Simulation summary

Within hybrid DFT (HSE06), ordered Hg0.5Cd0.5Po (space group R3m) is found to have a calculated band gap with spin-orbit coupling of 0.00 eV.

LaAuGa6 (space group P4/mmm) was studied in DFT (r2SCAN), where its calculated band gap with spin-orbit coupling equals 0.00 eV.

Sc3Hf2TaN6 (space group C2/m) was studied in hybrid DFT (HSE06), where its calculated band gap with spin-orbit coupling equals 0.00 eV.

A random alloy of Sn0.881Ge0.119O2 (space group P42/mnm) was studied in hybrid DFT (HSE06), where its calculated band gap with spin-orbit coupling equals 2.84 eV and its calculated gap bowing equals 1.14 eV.

Within r2SCAN+rVV10, Tl4Dy3YS8 (space group R-3m) (remark: 4f levels left out) is found to have a calculated band gap with spin-orbit coupling of 1.59 eV.

Within DFT (r2SCAN), Ag3Pd3IrO8 (space group C2/m) is found to have a calculated band gap with spin-orbit coupling of 0.00 eV.

Sr2PtAg (space group P2_1/m) was studied in DFT (r2SCAN), where its calculated band gap with spin-orbit coupling equals 0.00 eV.

Within hybrid DFT (HSE06), RbTlSb (space group C2/m) is found to have a calculated band gap with spin-orbit coupling of 0.00 eV.

Within hybrid DFT (HSE06), Cu4W3MoO16 (space group P1) is found to have a calculated band gap with spin-orbit coupling of 3.38 eV.

SrMgPt2Ga (space group I-4m2) was studied in DFT (r2SCAN), where its calculated band gap with spin-orbit coupling equals 0.00 eV.

Yb3Ni7B2 (space group P63/mmc) was studied in DFT (r2SCAN), where its calculated band gap with spin-orbit coupling equals 0.00 eV.

TiCu2Au3 (space group P4/mmm) was studied in DFT (r2SCAN), where its calculated band gap with spin-orbit coupling equals 0.00 eV.

Within DFT (r2SCAN), pyrochlore In2Ir2O7 is found to have a calculated band gap with spin-orbit coupling of 0.00 eV.

Within hybrid DFT (HSE06), a random alloy of AgRh0.5Ga0.5O2 (space group R-3m) is found to have a calculated band gap with spin-orbit coupling of 2.19 eV and a calculated gap bowing of 1.40 eV.

Within hybrid DFT (HSE06), a random alloy of Cu2ZnSi0.25Ge0.75S4 (space group Pmn2_1) is found to have a calculated band gap with spin-orbit coupling of 1.93 eV and a calculated gap bowing of 0.38 eV.

Measurements on ThPt (Cmcm) find a band gap of 0 eV (B_f, a metal, no gap). CrB-type ThPt was studied in DFT (r2SCAN), where its calculated band gap with spin-orbit coupling equals 0.00 eV.

Within r2SCAN+rVV10, Cs2TlCeSe4 (space group P2/m) is found to have a calculated band gap with spin-orbit coupling of 0.00 eV.

A random alloy of Y0.667Sc5.333WO12 (space group R-3) was studied in hybrid DFT (HSE06), where its calculated band gap with spin-orbit coupling equals 4.60 eV, its calculated least direct gap equals 4.84 eV, its calculated gap bowing equals -0.01 eV and its bowing with spin-orbit coupling equals 0.08 eV.

Within hybrid DFT (HSE06), a random alloy of Sc0.25In0.75TaO4 (space group P2/c) is found to have a calculated band gap with spin-orbit coupling of 5.36 eV, a calculated least direct gap of 5.67 eV and a calculated gap bowing of 0.72 eV.

A random alloy of AgGaSe1.25S0.75 (space group I-42d) was studied in hybrid DFT (HSE06), where its calculated band gap with spin-orbit coupling equals 1.64 eV and its calculated gap bowing equals 0.20 eV.

Within DFT (r2SCAN), La2RuSn4 (space group Amm2) is found to have a calculated band gap with spin-orbit coupling of 0.00 eV.

Mg14ZnSb (space group Amm2) was studied in DFT (r2SCAN), where its calculated band gap with spin-orbit coupling equals 0.00 eV.

Within DFT (r2SCAN), Ba4Ag3Te (space group Pm) is found to have a calculated band gap with spin-orbit coupling of 0.00 eV.

Pd5SnTe2 (space group I4/mmm) was studied in hybrid DFT (HSE06), where its calculated band gap with spin-orbit coupling equals 0.00 eV.

Within r2SCAN+rVV10, Cs4SnGe3Br12 (space group Im-3m) is found to have a calculated band gap with spin-orbit coupling of 0.26 eV.

Within DFT (r2SCAN), Pd5BiSe (space group P4/mmm) is found to have a calculated band gap with spin-orbit coupling of 0.00 eV.

Sc3Hf4Zr (space group Pmm2) was studied in DFT (r2SCAN), where its calculated band gap with spin-orbit coupling equals 0.00 eV.

Zr3Pd2PtZn3 (space group P-62m) was studied in DFT (r2SCAN), where its calculated band gap with spin-orbit coupling equals 0.00 eV.

Within hybrid DFT (HSE06), Ni5ZnTe (space group P4/mmm) is found to have a calculated band gap with spin-orbit coupling of 0.00 eV.

ZrNiAl-type LaPdSn was studied in DFT (r2SCAN), where its calculated band gap with spin-orbit coupling equals 0.00 eV.

cubic TaC was studied in DFT (r2SCAN), where its calculated band gap with spin-orbit coupling equals 0.00 eV.

Pt6Cu5 (space group P-1) was studied in DFT (r2SCAN), where its calculated band gap with spin-orbit coupling equals 0.00 eV.